{"formula": "monoclinic MgCdZnO3", "sg": "Pm", "xc": "r2SCAN", "net magnetic moment [μB per atom]": 0.00}
{"formula": "tetragonal Pt2Au4Ga", "sg": "P4/mmm", "xc": "r2SCAN", "formation energy [eV per atom]": -0.22}